monoclinic BiScS₃ in P2₁/m, no. 11, antisite Bi on the S sublattice, Wyckoff 2e, fractional coordinates (0.73, 0.25, 0.97), defect formation energy minimized over allowed chemical potentials by r2SCAN+rVV10 with HSE06 band edges (remark: further charges may be stable) -> defect formation enthalpy with the Fermi energy at midgap 0.93 eV
tetragonal Ga₂SbAs in I4̄2d, no. 122, vacant Sb site, growth conditions giving the lowest defect formation energy by r2SCAN+rVV10 with HSE06 band edges -> defect formation enthalpy with the Fermi energy at midgap 2.56 eV
t-ZrO₂, Be atom occupying a Zr lattice site, growth conditions giving the lowest defect formation energy by r2SCAN with HSE06 band edges (remark: further charges may be stable) -> defect formation enthalpy with the Fermi energy at midgap 1.83 eV
smithsonite (ZnCO₃), Li atom occupying a Zn lattice site, growth conditions giving the lowest defect formation energy by r2SCAN with HSE06 band edges (remark: further charges may be stable) -> defect formation enthalpy with the Fermi energy at midgap -0.52 eV
triclinic SrWON₂ in P1, no. 1, antisite N on the O sublattice, 1a site (0.77, 0.72, 0.27), in equilibrium with the host's decomposition products by r2SCAN with HSE06 band edges -> defect formation enthalpy with the Fermi energy at midgap 0.79 eV
monoclinic C₁₂H₁₂CaN₂O₈ in P2₁/c, no. 14, vacant C site, Wyckoff position 4e at (0.28, 0.58, 0.06), chemical potentials fixed by the host's decomposition products by r2SCAN+rVV10 with HSE06 band edges -> defect formation enthalpy with the Fermi energy at midgap 2.23 eV
zincblende GaN, Mg atom occupying a Ga lattice site, growth conditions giving the lowest defect formation energy by r2SCAN with HSE06 band edges (remark: further charges may be stable) -> defect formation enthalpy with the Fermi energy at midgap 1.05 eV
monoclinic YBiSe₃ in P2₁/m, no. 11, Mg atom occupying an Y lattice site, growth conditions giving the lowest defect formation energy by r2SCAN+rVV10 with HSE06 band edges -> defect formation enthalpy with the Fermi energy at midgap 0.26 eV
fergusonite YNbO4 in C2/c, Er on Y's site, in the growth that favours it most by r2SCAN with HSE06 band edges -> defect formation enthalpy with the Fermi energy at midgap 0.10 eV
SrMg3TiN4 in I41/a, Mg vacancy, site 16f at 0.02 0.41 0.56, in the growth that favours it most by r2SCAN with HSE06 band edges -> defect formation enthalpy with the Fermi energy at midgap 3.24 eV
orthorhombic BaP₁₀ in Cmc2₁, no. 36, H in an interstitial position, growth conditions giving the lowest defect formation energy by r2SCAN with HSE06 band edges -> defect formation enthalpy with the Fermi energy at midgap 0.77 eV
cristobalite-type GeO₂ in P4₁2₁2, no. 92, H in an interstitial position, growth conditions giving the lowest defect formation energy by r2SCAN with HSE06 band edges -> defect formation enthalpy with the Fermi energy at midgap 0.23 eV
monoclinic CsOH·3H₂O in P2₁/c, no. 14, vacant H site, Wyckoff 4e, fractional coordinates (0.35, 0.66, 0.41), defect formation energy minimized over allowed chemical potentials by r2SCAN+rVV10 with HSE06 band edges -> defect formation enthalpy with the Fermi energy at midgap 0.62 eV
tetragonal Hg₂CdZnS₄ in I4̄2m, no. 121, antisite Cd on the Zn sublattice, growth conditions giving the lowest defect formation energy by r2SCAN with HSE06 band edges -> defect formation enthalpy with the Fermi energy at midgap 0.08 eV
trigonal CaIr₂P₂ in P3₂21, no. 154, As atom occupying a P lattice site, growth conditions giving the lowest defect formation energy by r2SCAN with HSE06 band edges -> defect formation enthalpy with the Fermi energy at midgap 0.20 eV
orthorhombic Rb₂Mg₅As₄ in Cmcm, no. 63, vacant As site, Wyckoff site 8f, x = 0, y = 0.27, z = 0.1, optimal growth conditions for forming this defect by r2SCAN+rVV10 with HSE06 band edges -> defect formation enthalpy with the Fermi energy at midgap 1.37 eV
rhombohedral Ti₂Ru₃As₂ in R3m, no. 160, Te atom occupying an As lattice site, under growth conditions most conducive to the defect, on the 3a site at (0, 0, 0.74) by r2SCAN with HSE06 band edges (remark: further charges may be stable) -> defect formation enthalpy with the Fermi energy at midgap 0.90 eV
cubic IrPS in P2₁3, no. 198, O atom occupying a S lattice site, growth conditions giving the lowest defect formation energy by r2SCAN with HSE06 band edges -> defect formation enthalpy with the Fermi energy at midgap 0.92 eV
La2Si2O7 in P1, La vacancy, site 1a at 0.06 0.53 0.48, in the growth that favours it most by r2SCAN with HSE06 band edges -> defect formation enthalpy with the Fermi energy at midgap 0.83 eV
BaAu2SnS4 in C2221, interstitial H, in the growth that favours it most by r2SCAN+rVV10 with HSE06 band edges -> defect formation enthalpy with the Fermi energy at midgap 1.69 eV
tetragonal BaTe₃ in P4̄2₁m, no. 113, Br atom occupying a Te lattice site, Wyckoff 4e, fractional coordinates (0.2, 0.7, 0.5), defect formation energy minimized over allowed chemical potentials by r2SCAN+rVV10 with HSE06 band edges -> defect formation enthalpy with the Fermi energy at midgap 0.86 eV
tetragonal BaGe₂P₂ in P4₂mc, no. 105, As atom occupying a P lattice site, growth conditions giving the lowest defect formation energy by r2SCAN with HSE06 band edges -> defect formation enthalpy with the Fermi energy at midgap 0.07 eV
triclinic CuTiPSe₅ in P1̄, no. 2, Cu interstitial, growth conditions giving the lowest defect formation energy by r2SCAN+rVV10 with HSE06 band edges -> defect formation enthalpy with the Fermi energy at midgap 0.48 eV
antiperovskite Ca3SnO in Pm-3m, Ni on Ca's site, in the growth that favours it most by r2SCAN with HSE06 band edges (remark: further charges may be stable) -> defect formation enthalpy with the Fermi energy at midgap 1.75 eV
Cu2HgSiSe2S2 in Fmm2, S on Se's site, in the growth that favours it most by r2SCAN with HSE06 band edges -> defect formation enthalpy with the Fermi energy at midgap 0.09 eV
monoclinic LaY₇O₁₂ in C2/c, no. 15, H in an interstitial position, growth conditions giving the lowest defect formation energy by r2SCAN with HSE06 band edges (remark: further charges may be stable) -> defect formation enthalpy with the Fermi energy at midgap 0.83 eV
rhombohedral Zn₅Se₄S in R3m, no. 160, antisite S on the Se sublattice, under growth conditions most conducive to the defect, on the 3a site at (0, 0, 0.95) by r2SCAN with HSE06 band edges -> defect formation enthalpy with the Fermi energy at midgap 0.08 eV
sillenite Bi₁₂TiO₂₀, antisite Bi on the Ti sublattice, growth conditions giving the lowest defect formation energy by r2SCAN with HSE06 band edges (remark: further charges may be stable) -> defect formation enthalpy with the Fermi energy at midgap 0.74 eV
β-Ba₂TiO₄, Cr atom occupying a Ti lattice site, growth conditions giving the lowest defect formation energy by r2SCAN with HSE06 band edges (remark: Its formation energy is below zero at every Fermi level, so either the crystal takes up this defect in bulk, or a competing phase that would limit it isn't listed) -> defect formation enthalpy with the Fermi energy at midgap -0.14 eV
CaGe2O5 in Pbam, Ge on Ca's site, in the growth that favours it most by r2SCAN with HSE06 band edges -> defect formation enthalpy with the Fermi energy at midgap 0.45 eV
MgCd4Te5 in R3m, N on Te's site, site 3a at 0 0 0.35, in the growth that favours it most by r2SCAN+rVV10 with HSE06 band edges -> defect formation enthalpy with the Fermi energy at midgap 1.88 eV
tetragonal BaAgSeF in P4/nmm, no. 129, antisite Ag on the Ba sublattice, growth conditions giving the lowest defect formation energy by r2SCAN with HSE06 band edges -> defect formation enthalpy with the Fermi energy at midgap 0.71 eV